Simulation summary

* HfTi4Nb2 (space group R-3m): r2SCAN meta-GGA unsigned on-site spin magnetic moment (Nb, w/ SOC) 0.29 μ_B
* Na3YbCl6 (space group R3): r2SCAN+rVV10 unsigned on-site spin magnetic moment (Yb, w/ SOC) 0.81 μ_B
* K2AgUCl8 (space group P2/m): r2SCAN+U unsigned on-site spin magnetic moment (U, w/ SOC) 1.03 μ_B, spin contribution to the total magnetic moment with SOC 0.93 μB per formula unit
* U3O7F (space group Amm2): r2SCAN+U unsigned on-site spin magnetic moment (U, w/ SOC) 0.81 μ_B
* Ti4MnSb2 (space group I4/mcm): r2SCAN meta-GGA unsigned on-site spin magnetic moment (Ti, w/ SOC) 0.61 μ_B, unsigned on-site spin magnetic moment (Mn, w/ SOC) 2.36 μ_B, spin contribution to the total magnetic moment with SOC 0.89 μB per formula unit
* PuSb2 (space group Cmce): r2SCAN+rVV10 unsigned on-site spin magnetic moment (Pu, w/ SOC) 4.72 μ_B
* CsSrNpBr6 (space group P-31c): r2SCAN+U unsigned on-site spin magnetic moment (Np, w/ SOC) 3.65 μ_B, spin contribution to the total magnetic moment with SOC 3.88 μB per formula unit
* CeAg3I8 (space group R-3m): r2SCAN+rVV10 unsigned on-site spin magnetic moment (I, w/ SOC) 0.04 μ_B, spin contribution to the total magnetic moment with SOC 0.55 μB per formula unit
* SrPtRhO6 (space group P312): r2SCAN meta-GGA unsigned on-site spin magnetic moment (Pt, w/ SOC) 0.26 μ_B, unsigned on-site spin magnetic moment (Rh, w/ SOC) 0.88 μ_B, unsigned on-site spin magnetic moment (O, w/ SOC) 0.20 μ_B
* Tl2InPaSe4 (space group P2/m): r2SCAN+rVV10 unsigned on-site spin magnetic moment (Pa, w/ SOC) 0.58 μ_B
* GdTa6Cl18 (space group R-3): r2SCAN+rVV10 unsigned on-site spin magnetic moment (Gd, w/ SOC) 6.92 μ_B, spin contribution to the total magnetic moment with SOC 7.97 μB per formula unit
* Sr5BiNi2O10 (space group I4/mmm): r2SCAN meta-GGA unsigned on-site spin magnetic moment (Ni, w/ SOC) 0.66 μ_B, spin contribution to the total magnetic moment with SOC 1.00 μB per formula unit
* Ti6NbPt5 (space group P2/m): r2SCAN meta-GGA unsigned on-site spin magnetic moment (Nb, w/ SOC) 0.15 μ_B
* Co3Ta2S8 (space group Pbam): r2SCAN meta-GGA unsigned on-site spin magnetic moment (Co, w/ SOC) 1.04 μ_B, spin contribution to the total magnetic moment with SOC 2.99 μB per formula unit
* SrNp(PO4)2 (space group Cmce): r2SCAN+U unsigned on-site spin magnetic moment (Np, w/ SOC) 2.47 μ_B, spin contribution to the total magnetic moment with SOC 2.87 μB per formula unit
* CsPbPuCl6 (space group P1): r2SCAN+rVV10 unsigned on-site spin magnetic moment (Pu, w/ SOC) 4.53 μ_B, spin contribution to the total magnetic moment with SOC 4.85 μB per formula unit
* Na4LiPa3Se8 (space group R-3m): r2SCAN+rVV10 unsigned on-site spin magnetic moment (Pa, w/ SOC) 1.01 μ_B, spin contribution to the total magnetic moment with SOC 3.78 μB per formula unit
* LiAcPuO5 (space group C2/c): r2SCAN+U unsigned on-site spin magnetic moment (Pu, w/ SOC) 1.84 μ_B
* Ba3Rh2Au2 (space group C2/m): r2SCAN meta-GGA unsigned on-site spin magnetic moment (Rh, w/ SOC) 0.28 μ_B
* PbCdMnCl6 (space group P-31c): r2SCAN+U+rVV10 unsigned on-site spin magnetic moment (Mn, w/ SOC) 4.49 μ_B
* MgAm2VO6 (space group C2/m): r2SCAN+U unsigned on-site spin magnetic moment (Am, w/ SOC) 5.29 μ_B, unsigned on-site spin magnetic moment (V, w/ SOC) 0.84 μ_B, spin contribution to the total magnetic moment with SOC 12.69 μB per formula unit
* Sr3MnSb2O9 (space group P-3m1): r2SCAN+U unsigned on-site spin magnetic moment (Mn, w/ SOC) 4.10 μ_B
* CrUMoO6 (space group P-31c): r2SCAN+U unsigned on-site spin magnetic moment (Cr, w/ SOC) 2.42 μ_B, unsigned on-site spin magnetic moment (U, w/ SOC) 0.25 μ_B, unsigned on-site spin magnetic moment (Mo, w/ SOC) 1.78 μ_B, spin contribution to the total magnetic moment with SOC 5.98 μB per formula unit
* K2PaTe3 (space group C2/m): r2SCAN+rVV10 unsigned on-site spin magnetic moment (Pa, w/ SOC) 0.98 μ_B
* Hf2ZrCo (space group Cmcm): r2SCAN meta-GGA unsigned on-site spin magnetic moment (Co, w/ SOC) 0.84 μ_B
* Cs3TlV2Br9 (space group C2/m): r2SCAN+U+rVV10 unsigned on-site spin magnetic moment (V, w/ SOC) 2.22 μ_B
* BaPbTc2O8 (space group C2/m): r2SCAN meta-GGA unsigned on-site spin magnetic moment (Tc, w/ SOC) 0.40 μ_B
* Li2PuO4 (space group Pnma): r2SCAN+U unsigned on-site spin magnetic moment (Pu, w/ SOC) 1.73 μ_B, spin contribution to the total magnetic moment with SOC 1.89 μB per formula unit
* Hf3V2Ga3 (space group P63/mcm): r2SCAN meta-GGA unsigned on-site spin magnetic moment (V, w/ SOC) 1.57 μ_B
* Ag2Pt3O8 (space group C2/m): r2SCAN meta-GGA unsigned on-site spin magnetic moment (Ag, w/ SOC) 0.21 μ_B, spin contribution to the total magnetic moment with SOC 1.81 μB per formula unit
* Eu5In2Sb6 (space group Pbam): r2SCAN+rVV10 unsigned on-site spin magnetic moment (Eu, w/ SOC) 6.81 μ_B, spin contribution to the total magnetic moment with SOC 34.72 μB per formula unit
* Na2Os4O7(SeO3)4 (space group P-1): r2SCAN meta-GGA unsigned on-site spin magnetic moment (Os, w/ SOC) 0.74 μ_B